## tetragonal NH6PO4
DFT-r2SCAN results
electric field gradient Vzz at N: -0.142 ×10²¹ V/m²
quadrupole asymmetry parameter for nitrogen: 0.00
N quadrupolar coupling constant CQ (absolute value): 0.070 MHz
highest nuclear quadrupole resonance frequency of nitrogen: 0.053 MHz
electric field gradient Vzz at P: 0.73 ×10²¹ V/m²
quadrupole asymmetry parameter for phosphorus: 0.00

## V3MoB4 in Pmm2, no. 25
DFT-r2SCAN results
electric field gradient Vzz at Mo: 2.46 ×10²¹ V/m²
quadrupole asymmetry parameter for molybdenum: 0.37
Mo quadrupolar coupling constant CQ (absolute value): 1.31 MHz
highest nuclear quadrupole resonance frequency of molybdenum: 0.382 MHz

## MgV5O12 in P1
r²SCAN+U results
electric field gradient Vzz at Mg: -0.87 ×10²¹ V/m²
quadrupole asymmetry parameter for magnesium: 0.74
Mg quadrupolar coupling constant CQ (absolute value): 4.17 MHz
highest nuclear quadrupole resonance frequency of magnesium: 1.15 MHz

## C16H14BrNO4 in P21, no. 4
r²SCAN+rVV10 results
electric field gradient Vzz at N: -10.7 ×10²¹ V/m²
quadrupole asymmetry parameter for nitrogen: 0.07
N quadrupolar coupling constant CQ (absolute value): 5.30 MHz
highest nuclear quadrupole resonance frequency of nitrogen: 4.07 MHz
electric field gradient Vzz at Br: 74.3 ×10²¹ V/m²
quadrupole asymmetry parameter for bromine: 0.09

## Ta2AuC in R-3m, no. 166
DFT-r2SCAN results
electric field gradient Vzz at Ta: 6.28 ×10²¹ V/m²
quadrupole asymmetry parameter for tantalum: 0.00
Ta quadrupolar coupling constant CQ (absolute value): 481 MHz
highest nuclear quadrupole resonance frequency of tantalum: 103 MHz
quadrupole asymmetry parameter for carbon: 0.00

## Ti2MnIr2ZnAl2 in P-4m2, no. 115
DFT-r2SCAN results
electric field gradient Vzz at Ti: -1.59 ×10²¹ V/m²
quadrupole asymmetry parameter for titanium: 0.85
Ti quadrupolar coupling constant CQ (absolute value): 9.47 MHz
highest nuclear quadrupole resonance frequency of titanium: 1.87 MHz
electric field gradient Vzz at Mn: -0.99 ×10²¹ V/m²
quadrupole asymmetry parameter for manganese: 0.00

## Sc2IrPdAl4 in Amm2, no. 38
DFT-r2SCAN results
electric field gradient Vzz at Pd: 3.83 ×10²¹ V/m²
quadrupole asymmetry parameter for palladium: 0.63
Pd quadrupolar coupling constant CQ (absolute value): 61.1 MHz
highest nuclear quadrupole resonance frequency of palladium: 17.2 MHz

## LiAgNp2O2Te2 in P-4m2
DFT-r2SCAN results
electric field gradient Vzz at Te: -13.1 ×10²¹ V/m²
quadrupole asymmetry parameter for tellurium: 0.63

## LaCoAl in Pbcm
DFT-r2SCAN results
electric field gradient Vzz at La: -12.3 ×10²¹ V/m²
quadrupole asymmetry parameter for lanthanum: 0.47
La quadrupolar coupling constant CQ (absolute value): 61.3 MHz
highest nuclear quadrupole resonance frequency of lanthanum: 12.8 MHz
electric field gradient Vzz at Co: 3.15 ×10²¹ V/m²
quadrupole asymmetry parameter for cobalt: 0.27

## BaCu2SnSe4 in Ama2
r²SCAN+rVV10 results
electric field gradient Vzz at Ba: 6.12 ×10²¹ V/m²
quadrupole asymmetry parameter for barium: 0.43
Ba quadrupolar coupling constant CQ (absolute value): 34.9 MHz
highest nuclear quadrupole resonance frequency of barium: 18.0 MHz
electric field gradient Vzz at Cu: -1.79 ×10²¹ V/m²
quadrupole asymmetry parameter for copper: 0.48

## Lu13Ni6In in R-3m, no. 166
DFT-r2SCAN results
electric field gradient Vzz at Ni: 5.95 ×10²¹ V/m²
quadrupole asymmetry parameter for nickel: 0.02
Ni quadrupolar coupling constant CQ (absolute value): 23.3 MHz
highest nuclear quadrupole resonance frequency of nickel: 11.6 MHz
electric field gradient Vzz at In: -1.24 ×10²¹ V/m²
quadrupole asymmetry parameter for indium: 0.00

## Fr2EuBr4 in I4/mmm
r²SCAN+rVV10 results
electric field gradient Vzz at Fr: -5.90 ×10²¹ V/m²
quadrupole asymmetry parameter for francium: 0.00
electric field gradient Vzz at Eu: -1.79 ×10²¹ V/m²
quadrupole asymmetry parameter for europium: 0.00
Eu quadrupolar coupling constant CQ (absolute value): 39.2 MHz
highest nuclear quadrupole resonance frequency of europium: 11.7 MHz

## TiAgB in P-3m1, no. 164
DFT-r2SCAN results
electric field gradient Vzz at Ti: 2.69 ×10²¹ V/m²
quadrupole asymmetry parameter for titanium: 0.00
Ti quadrupolar coupling constant CQ (absolute value): 16.1 MHz
highest nuclear quadrupole resonance frequency of titanium: 3.45 MHz
electric field gradient Vzz at Ag: 0.78 ×10²¹ V/m²
quadrupole asymmetry parameter for silver: 0.00

## Ba4GeAt4 in C2/m, no. 12
r²SCAN+rVV10 results
electric field gradient Vzz at Ge: 1.64 ×10²¹ V/m²
quadrupole asymmetry parameter for germanium: 0.07
Ge quadrupolar coupling constant CQ (absolute value): 7.77 MHz
highest nuclear quadrupole resonance frequency of germanium: 1.29 MHz

## Zr4FePd in P4/mcc, no. 124
DFT-r2SCAN results
electric field gradient Vzz at Zr: -7.55 ×10²¹ V/m²
quadrupole asymmetry parameter for zirconium: 0.95
Zr quadrupolar coupling constant CQ (absolute value): 32.1 MHz
highest nuclear quadrupole resonance frequency of zirconium: 8.56 MHz
electric field gradient Vzz at Fe: -2.59 ×10²¹ V/m²
quadrupole asymmetry parameter for iron: 0.93

## chalcopyrite AgGaSe2 in I-42d
r²SCAN+rVV10 results
electric field gradient Vzz at Se: -18.3 ×10²¹ V/m²
quadrupole asymmetry parameter for selenium: 0.79